Computed values

Calculations on β-Mg₂V₂O₇ with r2SCAN meta-GGA yield a wavenumber of the highest-lying longitudinal polar phonon of 1052 cm-1.
Calculations on monoclinic As₂Se₂S in No. 12 with r2SCAN and r2SCAN+rVV10 yield a wavenumber of the highest-lying longitudinal polar phonon of 351 cm-1.